Calculated properties

YZnNiPb2 [I-4m2] by HSE06 hybrid DFT → lowest optical-branch frequency at the BZ center (negative for an imaginary mode) -58.46 cm-1